First-principles data

formula  symmetry  case  theory  remark  result
ErK3O6Sb2  P-3m1, #164  121Sb Mössbauer spectroscopy  r²SCAN  -  isomer shift (IS) at the Sb site relative to InSb 0.66 mm/s; quadrupole coupling eQV_zz at the Sb site 13.92 mm/s; zz component of the Sb electric-field-gradient tensor in its principal axis system -31.7 ×10²¹ V/m²; EFG asymmetry (Sb) 0.00
CFN  Imm2, #44  3 GPa  HSE06+D3  -  theoretical direct band gap 7.652 eV; directionally averaged hole effective mass (harmonic mean) 2.560 m_e
AgB3O5  P212121, #19  -  r²SCAN  -  self-trapping energy of the electron polaron 0.42 eV; self-trapped electron level depth 1.46 eV
indium tin lead antimonide In3Sn2PbSb3  R3, #146  -  HSE06  -  longitudinal sound velocity v_l (polycrystalline) 2.850 km/s; isotropic aggregate V_S 1.590 km/s; elastic-constant Debye temperature T_D 170.0 K
F-43m TbNiSb(100) with a Fm-3m LiF(100) overlayer  -  -  r2SCAN+rVV10 with HSE06 band edges  4f levels left out  ΔE_v (LiF relative to TbNiSb) -6.69 eV; ΔE_c (LiF relative to TbNiSb) 4.71 eV
Sc-Pd-Al compound Sc2Pd3Al  P-3m1, #164  -  r2SCAN+SOC  -  density of states within about 0.4 eV of the Fermi energy 0.524 states/eV per atom
BaFeAl3  Pm-3m  Os substituting for Fe, 1 in 7  BEEF-vdW  doubtful: it includes the strain energy of another functional's geometry  ΔE_sub -0.69 eV
vanadium antimonide V3Sb4  C2/m, #12  -  r²SCAN  -  maximum integrated spin magnetization within an atomic sphere 2.08 Bohr magnetons
Bi2In3Sb4S12Cl3  C2/m  -  r2SCAN+rVV10  -  shear modulus G 24 GPa; elastic modulus (E) 60 GPa
strontium calcium copper fluoride SrCa2CuF8  P-1, #2  -  r2SCAN+U  -  E above hull 57 meV/atom; mass density 3.84 g/cc
CuAlCl4  P-42c  -  r²SCAN  signs depend on the cell's orientation  electronic term of the EO tensor element r63 0.52 pm/V; electronic term of the EO tensor element r41 0.50 pm/V
potassium magnesium beryllium fluoride KMgBe2F8  P-1, #2  -  r²SCAN  -  E above hull 62 meV/atom; cohesive energy 4.64 eV per atom; mass density 2.64 g/cc
cesium lithium manganese telluride CsLiMnTe2  I-4m2, #119  -  r2SCAN+rVV10  not the ground state  V/N 32.1 A^3/atom
CaIrPdGa2  P4/nmm  -  r²SCAN  -  Ca 3d projected DOS at the Fermi level (states/eV per Ca atom) 0.20; Ir 5d projected DOS at the Fermi level (states/eV per Ir atom) 0.39; Pd 4d projected DOS at the Fermi level (states/eV per Pd atom) 0.17; Ga 4s projected DOS at the Fermi level (states/eV per Ga atom) 0.061; Ga 4p projected DOS at the Fermi level (states/eV per Ga atom) 0.36
AsCa2NSr  P4/mmm, #123  -  r²SCAN  -  second-order elastic constant C11 141 GPa; second-order elastic constant C12 29.5 GPa; second-order elastic constant C13 18.0 GPa; second-order elastic constant C33 137 GPa; second-order elastic constant C44 41.8 GPa; second-order elastic constant C66 56.3 GPa
CRu2SiW3  Fd-3m, #227  -  r²SCAN  -  formation enthalpy -0.14 eV per atom
RuOCl2  Immm  at 300 K  r2SCAN+rVV10  These force constants put the top of the spectrum at 860 cm⁻¹, where frozen waves give 912, so the fit is doubtful  median phonon group velocity (heat-carrying modes, κ_max direction) 4.6 km/s; median phonon lifetime (heat-carrying modes, κ_max direction) 13 ps
Ba2P2S6  P21/c  at 300 K  r2SCAN+rVV10  -  ω at 50% κ_ph accumulation (100 nm grains) 35 cm⁻¹; ω at 90% κ_ph accumulation (100 nm grains) 81 cm⁻¹
titanium bismuth antimonide Ti2Bi3Sb  Fmm2, #42  -  r²SCAN  -  electron occupation of the 3d subshell per titanium atom 3.0; DOS-weighted average of E − E_F over occupied Ti 3d states -1.51 eV; electron occupation of the 6s subshell per bismuth atom 1.8; DOS-weighted average of E − E_F over occupied Bi 6s states -11.21 eV; electron occupation of the 6p subshell per bismuth atom 3.3; DOS-weighted average of E − E_F over occupied Bi 6p states -3.10 eV
Ba2ZnSn7  P-4m2  -  r²SCAN  -  hyperbolic window width 0.21 eV; absorptive part ε_2 of the interband dielectric function averaged from 800 to 2500 nm 33
Im-3m Li(100) on Fm-3m ZrC(100)  -  -  r2SCAN+rVV10  -  work of interfacial separation 1.61 J/m²; shortest film–substrate distance 2.06 angstrom; contact potential across the interface -1.08 eV
Ba2LaFeO6  Fm-3m  -  r2SCAN+U  -  shear modulus G 59.2 GPa; elastic modulus (E) 154 GPa; Poisson's coefficient ν 0.30; mass density 6.32 g/cc; bulk modulus of elasticity 131 GPa; universal elastic anisotropy index 0.57
trirutile O6Ta2V  -  T/K = 600  r2SCAN+U  -  lattice component of thermal conductivity (κ_l) 4.4 W m⁻¹ K⁻¹; isotope-pure lattice thermal conductivity (LTC) 4.4 W m⁻¹ K⁻¹; lattice thermal conductivity including grain-boundary scattering (100 nm grains) 3.6 W m⁻¹ K⁻¹; lattice thermal diffusivity 1.3 mm²/s; isochoric heat capacity Cv 3.30 MJ/(m³ K); heat-capacity-weighted anharmonic phonon linewidth as a percentage of frequency 4.7
NiCd  Fd-3m  -  r²SCAN  -  net magnetization 0.23 μB/atom